First-principles data

Crystal & Symmetry & Theory & Remark & Result \\
\hline
Co3In2RhTi2 & Pn-3m, cubic & r2SCAN meta-GGA & - & unit cell volume 232.8 Å³; number of formula units Z 2 \\
FeAl15Sb12As4 & R3m & r2SCAN+rVV10 & - & unit cell volume (hexagonal axes, Z = 3) 2629 Å³ \\
AgCu2TiW & I4mm, tetragonal & LAK & - & unit cell volume 152.8 Å³; number of atoms in the cell 10 \\
SrCaMnF6 & Aea2 & PBE+U & - & cell volume 526.3 Å³; number of atoms in the cell 36; volume per atom 14.62 Å³ \\
SiSn & Imm2, orthorhombic & GFN1-xTB (tight binding) & - & volume of the conventional unit cell 325.3 Å³; number of formula units Z 6 \\
BaO32Pb7Ti12 & Cm, monoclinic & HSE06+D3 & - & volume of the unit cell (104 atoms) 1401 Å³ \\
AsNbPTa & Imm2, orthorhombic & DFT (PBE) & - & conventional cell volume 134.4 Å³; number of atoms in the cell 8 \\
Mo2N5Rb3 & R-3c, rhombohedral & HSE06 hybrid DFT & - & volume of the conventional unit cell (hexagonal axes, Z = 18) 3665 Å³; volume per atom 20.36 Å³ \\
NiO2Zn & Cm, monoclinic & rigid-ion Morse (force field) & not the ground state & volume of the unit cell (Z = 2) 94.14 Å³ \\
Cd2InGa3O8 & R-3m & r2SCAN+D4 & - & unit cell volume (hexagonal axes, 42 atoms) 499.2 Å³ \\
cubic Laves phase V2Zr & - & RPBE & - & conventional cell volume 408.4 Å³; number of formula units Z 8 \\
AsKMgO4 & C2, monoclinic & MACE-MPA-0 (machine-learned potential) & - & unit cell volume (Z = 2) 255.9 Å³ \\